Calculated properties

monoclinic niobium molybdenum telluride (Nb2MoTe6) (C2/m) by r2SCAN+rVV10 → monolayer thickness excluding van der Waals radii 3.99 Å, bulk layer spacing d 6.99 Å, shortest interlayer contact 3.78 Å
monoclinic scandium indium bromide (ScInBr4) (C2/m) by r2SCAN+rVV10 → monolayer thickness excluding van der Waals radii 3.16 Å, bulk layer spacing d 5.93 Å, shortest interlayer contact 3.67 Å
triclinic silver niobium sulfide (AgNbS3) (P-1) by r2SCAN+rVV10 → monolayer thickness excluding van der Waals radii 5.83 Å, bulk layer spacing d 8.33 Å, shortest interlayer contact 3.49 Å
trigonal zirconium ditelluride (P-3m1) by r2SCAN+rVV10 → monolayer thickness excluding van der Waals radii 3.53 Å, relaxation strain of the exfoliated layer 0.2 %, bulk layer spacing d 6.72 Å, shortest interlayer contact 3.93 Å
monoclinic potassium bicarbonate (P21/c) by r2SCAN+rVV10 → monolayer thickness excluding van der Waals radii 6.79 Å, bulk layer spacing d 7.22 Å, shortest interlayer contact 1.55 Å